{"formula": "tolbachite (CuCl₂)", "xc": "LAK", "remark": "in its own antiferromagnetic order", "net magnetic moment [μB/formula unit]": 0.00}
{"formula": "Li2CuO3", "sg": "C2/m", "xc": "r2SCAN", "net magnetic moment [μB/formula unit]": 0.00}
{"formula": "CaRh2O4", "sg": "Pnma", "xc": "r2SCANh", "net magnetic moment [μB/formula unit]": 0.00}
{"formula": "Mn₂Co₃Ga", "sg": "Cmmm", "xc": "r2SCAN", "net magnetic moment [μB/formula unit]": 8.42}
{"formula": "Ba3IrO5", "sg": "C2/m", "xc": "r2SCAN", "net magnetic moment [μB/formula unit]": 0.00}
{"formula": "Tl2ReCl6", "sg": "Fm-3m", "xc": "PBEsol+SOC", "remark": "not the ground state", "net magnetic moment [μB/formula unit]": 2.89}
{"formula": "Fe₂PtPd₃Ni₂", "sg": "Amm2", "xc": "PBEsol", "remark": "another spin order may be lower", "net magnetic moment [μB/formula unit]": 9.06}
{"formula": "chalcopyrite CuGaTe₂", "xc": "r2SCAN+rVV10", "net magnetic moment [μB/formula unit]": 0.00}
{"formula": "FrMnBr₃", "sg": "P6₃/mmc", "xc": "PBEsol", "remark": "not the ground state", "net magnetic moment [μB/formula unit]": 5.0}
{"formula": "Ti₂MoTc", "sg": "Fm3̄m", "xc": "PBEsol", "net magnetic moment [μB/formula unit]": 0.00}
{"formula": "LuFeO3", "sg": "R-3c", "xc": "PBEsol+SOC", "remark": "another spin order may be lower", "net magnetic moment [μB/formula unit]": 3.33}
{"formula": "rhombohedral double perovskite Sr₂CrOsO₆", "xc": "r2SCAN", "net magnetic moment [μB/formula unit]": 0.00}
{"formula": "Ba₂SiO₄", "sg": "P3̄m1", "xc": "PBE", "net magnetic moment [μB/formula unit]": 0.00}
{"formula": "BaFe(SeO₄)₂", "sg": "P1̄", "xc": "r2SCAN+U", "net magnetic moment [μB/formula unit]": 4.00}
{"formula": "Ca₂RuAgO₆", "sg": "R3", "xc": "HSE06", "net magnetic moment [μB/formula unit]": 1.0}
{"formula": "Cu₂CoFe₃(PO₄)₆", "sg": "R3", "xc": "r2SCAN+U", "net magnetic moment [μB/formula unit]": 1.00}
{"formula": "VMoTc₂", "sg": "Fm3̄m", "xc": "r2SCAN", "net magnetic moment [μB/formula unit]": 0.4}
{"formula": "CsGaTe₂", "sg": "C2/c", "xc": "r2SCAN+rVV10", "net magnetic moment [μB/formula unit]": 0.00}
{"formula": "EuZn₇Ni₈(CN)₃₂", "sg": "I222", "xc": "r2SCAN", "remark": "the magnetic order is undecided", "net magnetic moment [μB/formula unit]": 7.00}
{"formula": "Fe₅CoRh₂", "sg": "I4/mmm", "xc": "TM", "net magnetic moment [μB/formula unit]": 18.09}
{"formula": "Sn₆SiO₈", "sg": "F4̄3m", "xc": "r2SCAN", "net magnetic moment [μB/formula unit]": 0.00}
{"formula": "U3Ga5", "sg": "Cmcm", "xc": "r2SCAN", "net magnetic moment [μB/formula unit]": 0.00}
{"formula": "CoCu", "sg": "R3̄m", "xc": "LDA", "remark": "other calculations of this phase find no net moment", "net magnetic moment [μB/formula unit]": 1.64}
{"formula": "CsLiSO₄", "sg": "F4̄3m", "xc": "r2SCAN0", "net magnetic moment [μB/formula unit]": 0.00}
{"formula": "Mn₅CuGe₂", "sg": "Amm2", "xc": "HSE06", "remark": "another spin order may be lower", "net magnetic moment [μB/formula unit]": 20.14}
{"formula": "Zr₂Pt₂InBi", "sg": "I4̄2d", "xc": "PBE", "net magnetic moment [μB/formula unit]": 0.00}
{"formula": "La₂O₂Te", "sg": "I4/mmm", "xc": "r2SCAN", "net magnetic moment [μB/formula unit]": 0.00}
{"formula": "HfCo₂Si₂", "sg": "I4/mmm", "xc": "PBE", "net magnetic moment [μB/formula unit]": 0.00}
{"formula": "NaNi₂(SeO₄)₂(OH)·H₂O", "sg": "Cm", "xc": "r2SCAN+U", "net magnetic moment [μB/formula unit]": 0.00}
{"formula": "Y2RhGa", "sg": "Fm-3m", "xc": "r2SCAN", "net magnetic moment [μB/formula unit]": 0.00}
{"formula": "perovskite TlCrO₃", "xc": "HSE06", "net magnetic moment [μB/formula unit]": 0.00}
{"formula": "CaPd₂Ga", "sg": "Fm3̄m", "xc": "PBEsol", "net magnetic moment [μB/formula unit]": 0.00}